{"formula": "LaIr2GaGe", "sg": "P4/nmm", "xc": "r2SCAN meta-GGA", "mean Bader effective charge QB of La [e]": 1.65, "mean Bader effective charge QB of Ir [e]": -1.17, "mean Bader effective charge QB of Ga [e]": 0.43, "mean Bader effective charge QB of Ge [e]": 0.26}
{"formula": "LaNiPdAs2", "sg": "P4/nmm", "xc": "r2SCAN meta-GGA", "mean Bader effective charge QB of La [e]": 1.61, "mean Bader effective charge QB of Ni [e]": -0.12, "mean Bader effective charge QB of Pd [e]": -0.36, "mean Bader effective charge QB of As [e]": -0.57}
{"formula": "beta′-NbRu", "xc": "r2SCAN meta-GGA", "mean Bader effective charge QB of Nb [e]": 1.14, "mean Bader effective charge QB of Ru [e]": -1.14}
{"formula": "Fe2Rh3Pd3", "sg": "Pmmm", "xc": "r2SCAN meta-GGA", "mean Bader effective charge QB of Fe [e]": 0.80, "mean Bader effective charge QB of Rh [e]": -0.24, "mean Bader effective charge QB of Pd [e]": -0.29}
{"formula": "RuW2Se4", "sg": "P-1", "xc": "r2SCAN meta-GGA", "mean Bader effective charge QB of Ru [e]": 0.18, "mean Bader effective charge QB of W [e]": 1.09, "mean Bader effective charge QB of Se [e]": -0.59}
{"formula": "AgAu", "sg": "Pmma", "xc": "r2SCAN meta-GGA", "mean Bader effective charge QB of Ag [e]": 0.22, "mean Bader effective charge QB of Au [e]": -0.22}
{"formula": "Au3SnSb", "sg": "P2_1/m", "xc": "r²SCAN+rVV10", "mean Bader effective charge QB of Au [e]": -0.47, "mean Bader effective charge QB of Sn [e]": 0.87, "mean Bader effective charge QB of Sb [e]": 0.54}
{"formula": "Ni7Si2Sb", "sg": "I4/mmm", "xc": "r2SCAN meta-GGA", "mean Bader effective charge QB of Ni [e]": -0.21, "mean Bader effective charge QB of Si [e]": 0.60, "mean Bader effective charge QB of Sb [e]": 0.26}
{"formula": "La2VPt3Ge4", "sg": "P-4m2", "xc": "r2SCAN meta-GGA", "mean Bader effective charge QB of La [e]": 1.62, "mean Bader effective charge QB of V [e]": 0.89, "mean Bader effective charge QB of Pt [e]": -1.29, "mean Bader effective charge QB of Ge [e]": -0.06}
{"formula": "LiBaScS3", "sg": "Cmcm", "xc": "r2SCAN meta-GGA", "mean Bader effective charge QB of Li [e]": 0.86, "mean Bader effective charge QB of Ba [e]": 1.50, "mean Bader effective charge QB of Sc [e]": 1.89, "mean Bader effective charge QB of S [e]": -1.42}
{"formula": "Ac5O4(TeO3)2I3", "sg": "C2/m", "xc": "r2SCAN meta-GGA", "mean Bader effective charge QB of Ac [e]": 2.27, "mean Bader effective charge QB of Te [e]": 2.27, "mean Bader effective charge QB of I [e]": -0.71, "mean Bader effective charge QB of O [e]": -1.38}
{"formula": "Cd3SnBr8", "sg": "R-3m", "xc": "r²SCAN+rVV10", "mean Bader effective charge QB of Cd [e]": 1.08, "mean Bader effective charge QB of Sn [e]": 1.18, "mean Bader effective charge QB of Br [e]": -0.55}
{"formula": "Nd2Co2SiC", "sg": "Immm", "xc": "r2SCAN meta-GGA", "mean Bader effective charge QB of Nd [e]": 1.50, "mean Bader effective charge QB of Co [e]": -0.52, "mean Bader effective charge QB of Si [e]": -0.50, "mean Bader effective charge QB of C [e]": -1.46}
{"formula": "Cs2CrIF6", "sg": "I4/mmm", "xc": "r²SCAN+U", "mean Bader effective charge QB of Cs [e]": 0.92, "mean Bader effective charge QB of Cr [e]": 2.05, "mean Bader effective charge QB of I [e]": 0.71, "mean Bader effective charge QB of F [e]": -0.77}
{"formula": "LaMgZn2Ga2", "sg": "P-3m1", "xc": "r2SCAN meta-GGA", "mean Bader effective charge QB of La [e]": 1.39, "mean Bader effective charge QB of Mg [e]": 1.57, "mean Bader effective charge QB of Zn [e]": -0.60, "mean Bader effective charge QB of Ga [e]": -0.88}
{"formula": "LaIr2SnP", "sg": "P4/nmm", "xc": "r2SCAN meta-GGA", "mean Bader effective charge QB of La [e]": 1.61, "mean Bader effective charge QB of Ir [e]": -0.86, "mean Bader effective charge QB of Sn [e]": 0.30, "mean Bader effective charge QB of P [e]": -0.19}
{"formula": "SrYAg", "sg": "I4mm", "xc": "r2SCAN meta-GGA", "mean Bader effective charge QB of Sr [e]": 1.13, "mean Bader effective charge QB of Y [e]": 0.74, "mean Bader effective charge QB of Ag [e]": -1.87}
{"formula": "BaSrPtAg", "sg": "F-43m", "xc": "r2SCAN meta-GGA", "mean Bader effective charge QB of Ba [e]": 1.16, "mean Bader effective charge QB of Sr [e]": 1.34, "mean Bader effective charge QB of Pt [e]": -1.62, "mean Bader effective charge QB of Ag [e]": -0.88}
{"formula": "Ba6BiAs2Br3", "sg": "C2/m", "xc": "r²SCAN+rVV10", "mean Bader effective charge QB of Ba [e]": 1.35, "mean Bader effective charge QB of Bi [e]": -1.77, "mean Bader effective charge QB of As [e]": -1.88, "mean Bader effective charge QB of Br [e]": -0.86}
{"formula": "SrIn2As2", "sg": "P6_3/mmc", "xc": "r²SCAN+rVV10", "mean Bader effective charge QB of Sr [e]": 1.42, "mean Bader effective charge QB of In [e]": 0.57, "mean Bader effective charge QB of As [e]": -1.29}
{"formula": "MoPd2Si3", "sg": "Pmc2_1", "xc": "r2SCAN meta-GGA", "mean Bader effective charge QB of Mo [e]": 0.28, "mean Bader effective charge QB of Pd [e]": -0.67, "mean Bader effective charge QB of Si [e]": 0.35}
{"formula": "PdIBr", "sg": "P2_1/c", "xc": "r²SCAN+rVV10", "mean Bader effective charge QB of Pd [e]": 0.30, "mean Bader effective charge QB of I [e]": 0.02, "mean Bader effective charge QB of Br [e]": -0.32}
{"formula": "CaPtBr5", "sg": "C2/c", "xc": "r²SCAN+rVV10", "mean Bader effective charge QB of Ca [e]": 1.58, "mean Bader effective charge QB of Pt [e]": 0.52, "mean Bader effective charge QB of Br [e]": -0.42}
{"formula": "BaBi2F12", "sg": "P-1", "xc": "r²SCAN+rVV10", "mean Bader effective charge QB of Ba [e]": 1.79, "mean Bader effective charge QB of Bi [e]": 3.01, "mean Bader effective charge QB of F [e]": -0.65}
{"formula": "KThSb2Se6", "sg": "P21/c", "xc": "r²SCAN+rVV10", "mean Bader effective charge QB of K [e]": 0.82, "mean Bader effective charge QB of Th [e]": 2.23, "mean Bader effective charge QB of Sb [e]": 1.00, "mean Bader effective charge QB of Se [e]": -0.84}
{"formula": "Rh5Cu2GaB2", "sg": "P4/mbm", "xc": "r2SCAN meta-GGA", "mean Bader effective charge QB of Rh [e]": -0.31, "mean Bader effective charge QB of Cu [e]": 0.37, "mean Bader effective charge QB of Ga [e]": 0.53, "mean Bader effective charge QB of B [e]": 0.15}
{"formula": "YMnInTe3", "sg": "P2_1/m", "xc": "r²SCAN+rVV10", "mean Bader effective charge QB of Y [e]": 1.84, "mean Bader effective charge QB of Mn [e]": 0.86, "mean Bader effective charge QB of In [e]": 0.58, "mean Bader effective charge QB of Te [e]": -1.09}
{"formula": "InSn4Bi", "sg": "C2/m", "xc": "r2SCAN meta-GGA", "mean Bader effective charge QB of In [e]": 0.16, "mean Bader effective charge QB of Sn [e]": 0.00, "mean Bader effective charge QB of Bi [e]": -0.15}
{"formula": "Ta2NiIr", "sg": "P4/mmm", "xc": "r2SCAN meta-GGA", "mean Bader effective charge QB of Ta [e]": 1.04, "mean Bader effective charge QB of Ni [e]": -0.50, "mean Bader effective charge QB of Ir [e]": -1.58}
{"formula": "Al2Ge2O7", "sg": "P21/c", "xc": "r2SCAN meta-GGA", "mean Bader effective charge QB of Al [e]": 2.59, "mean Bader effective charge QB of Ge [e]": 2.56, "mean Bader effective charge QB of O [e]": -1.47}
{"formula": "Ca3Pd4Si4", "sg": "I-43m", "xc": "r2SCAN meta-GGA", "mean Bader effective charge QB of Ca [e]": 1.40, "mean Bader effective charge QB of Pd [e]": -1.15, "mean Bader effective charge QB of Si [e]": 0.10}
{"formula": "Ba2PtBi2", "sg": "C2/m", "xc": "r²SCAN+rVV10", "mean Bader effective charge QB of Ba [e]": 1.23, "mean Bader effective charge QB of Pt [e]": -1.14, "mean Bader effective charge QB of Bi [e]": -0.66}